TiMnCu4Ga2 (space group P4/mmm, #123) | GGA-PBEsol | net moment m per formula unit 3.79 μ_B
Sr2NiH2O2 (space group Fmmm, #69) | r²SCAN | net moment m per formula unit 0.00 μ_B
Fr2LiCrF6 (space group P-3m1) | r2SCAN+U | net moment m per formula unit 3.0 μ_B
RhTaO4 (space group Pnc2) | r²SCAN | net moment m per formula unit 0.00 μ_B
Ba2NiPdO5 (space group C2/m, #12) | r2SCAN+U | net moment m per formula unit 0.00 μ_B
β-gallium(II) sulfide | r2SCAN+D4 | net moment m per formula unit 0.00 μ_B
Li2US3 (space group C2/m, #12) | PBEsol+U+SOC | net moment m per formula unit 1.43 μ_B
Rh2IrPt4Cu2 (space group Immm) | GGA-PBEsol | net moment m per formula unit 0.00 μ_B